First-principles data

Formula	Symmetry	Method	Result
Cu2IrO5	C2/c	r²SCAN	density of states at the Fermi level with spin-orbit coupling 0.47 per eV per atom; spin-orbit-corrected cohesive energy E_coh 4.26 eV/atom
SbAs	R-3m	r2SCAN+rVV10	density of states at the Fermi level with spin-orbit coupling 0.07 per eV per atom
Y3PdPt2InSn2	Amm2	r²SCAN	density of states at the Fermi level with spin-orbit coupling 0.37 per eV per atom
Y5SbSe5	C2/m	r2SCAN+rVV10	density of states at the Fermi level with spin-orbit coupling 0.30 per eV per atom
RbLiUTe3	P21/m	r2SCAN+rVV10	density of states at the Fermi level with spin-orbit coupling 0.49 per eV per atom
MnPt6Cu5	P2/m	r²SCAN	density of states at the Fermi level with spin-orbit coupling 0.55 per eV per atom; spin-orbit-corrected cohesive energy E_coh 4.72 eV/atom
Y2RhIrGe2	Pmc21	r²SCAN	density of states at the Fermi level with spin-orbit coupling 0.35 per eV per atom
Ce2AsI2	P-3m1	r2SCAN+rVV10	density of states at the Fermi level with spin-orbit coupling 0.43 per eV per atom
CaNi3Sn2 intermetallic	P6_3/mmc	r²SCAN	density of states at the Fermi level with spin-orbit coupling 0.49 per eV per atom
Sc2NTe	R-3m	r²SCAN	density of states at the Fermi level with spin-orbit coupling 0.63 per eV per atom
Bi2Sn2Te5	P-3m1	r2SCAN+rVV10	density of states at the Fermi level with spin-orbit coupling 0.05 per eV per atom
Ni2Pt6Al intermetallic	C2/m	r²SCAN	density of states at the Fermi level with spin-orbit coupling 0.66 per eV per atom; spin-orbit-corrected cohesive energy E_coh 5.20 eV/atom
CrPt2Cu	Pmmm	r²SCAN	density of states at the Fermi level with spin-orbit coupling 0.56 per eV per atom; spin-orbit-corrected cohesive energy E_coh 4.74 eV/atom
NiAuZn6	P4/mmm	r²SCAN	density of states at the Fermi level with spin-orbit coupling 0.24 per eV per atom
AgTlPo	Pnma	r2SCAN+rVV10	density of states at the Fermi level with spin-orbit coupling 0.017 per eV per atom
inverse perovskite Nd3SnN	-	r2SCAN+rVV10	density of states at the Fermi level with spin-orbit coupling 0.56 per eV per atom